Calculated properties

| Crystal | Space group | System | Theory | Result |
|---|---|---|---|---|
| ordered CdSe₀.₅S₀.₅ | No. 156 | - | Stillinger-Weber (force field) | highest zone-centre vibration of the computed cell 363.1 cm⁻¹ |
| O₄SeTe | No. 46 | - | HSE | highest zone-centre vibration of the computed cell 861.9 cm⁻¹ |
| BeZnSe2 | P-4m2 | - | r²SCAN | highest zone-centre vibration of the computed cell 512.7 cm⁻¹; energy of mixing from ZnSe and BeSe in the F-43m structure 26.89 meV/atom |
| BaCd₂Sb₄Sr | No. 99 | 1/1 superlattice | PET-OMAD-S (machine-learned potential) | highest zone-centre vibration of the computed cell 155.9 cm⁻¹ |
| Ag₃Al₃Pd | No. 107 | - | PET-OMAD-S (machine-learned potential) | highest zone-centre vibration of the computed cell 313.2 cm⁻¹ |
| Cd₄Mg₂SSe₄Te | No. 12 | - | r²SCAN | highest zone-centre vibration of the computed cell 230.3 cm⁻¹ |
| Cd₃In₃P₃SSe₂ | No. 8 | - | r²SCAN | highest zone-centre vibration of the computed cell 341.7 cm⁻¹; energy of mixing from CdInPS and CdInPSe in the R3m structure -0.071 meV/atom |
| NP₃Sc₄ | No. 221 | - | r²SCAN | highest zone-centre vibration of the computed cell 381.9 cm⁻¹ |